Computed values

Ti5Si2C3 (#166) was studied in r²SCAN, where its n(Ti 3d) per atom summed over filled states equals 2.8, its Ti 3d-band center vs. EF (occupied states) equals -2.84 eV, its n(Si 3p) per atom summed over filled states equals 2.9, its Si 3p-band center vs. EF (occupied states) equals -3.25 eV, its n(C 2p) per atom summed over filled states equals 3.3 and its C 2p-band center vs. EF (occupied states) equals -3.51 eV.
Within r²SCAN, Sc12C5S (#12) is found to have a n(Sc 3d) per atom summed over filled states of 1.7, a Sc 3d-band center vs. EF (occupied states) of -1.95 eV, a n(C 2p) per atom summed over filled states of 3.5, a C 2p-band center vs. EF (occupied states) of -2.44 eV, a n(S 3p) per atom summed over filled states of 4.7 and a S 3p-band center vs. EF (occupied states) of -5.40 eV.
K2PaBr6 (#14) was studied in r2SCAN+rVV10 shifted to the HSE06 gap, where its E_onset (direct absorption, α = 1/μm) equals 4.57 eV, its calculated absorption onset relative to the band gap equals 1.22 eV, its E_onset (direct absorption, α = 10/μm) equals 5.96 eV, its linear absorption coefficient (direct transitions, 589 nm) equals 0.00 per μm and its ideal solar cell efficiency for a 0.5 μm thick absorber with direct absorption only equals 0.1 %.
Within r2SCAN with spin–orbit coupling, AgSbO3 (Fd-3m) is found to have an energy separation of the spin-split valence bands of 0.00 meV, a valence-band spin-splitting coefficient α of 0.00 eV Å, a spin splitting of the conduction band of 0.00 meV and a conduction-band spin-splitting coefficient α of 0.00 eV Å.
a crystalline Zr3WN4/a-Al2O3 gate stack, with 4.5 interfacial O atoms per nm² was studied in r²SCAN (remark: a learned potential made the glass; this method failed its lab check), where its effective work function equals 4.284 eV.
Within r²SCAN, Sr4NiPd3B4N4 (#6) is found to have a bulk modulus B0 of 68 GPa.
Within r2SCAN+rVV10, Hf3Ge(100) [P4_2/n] on a LaPb3(100) [Pm-3m] substrate is found to have an ideal work of separation of 2.34 J/m2, a shortest nearest-neighbor distance across the interface of 2.84 Å and a CPD of -0.46 eV.
Hf5CN4 (R-3m) was studied in r²SCAN, where its C-site Vzz equals 0.37 ×10²¹ V/m² and its ηQ(C) equals 0.00.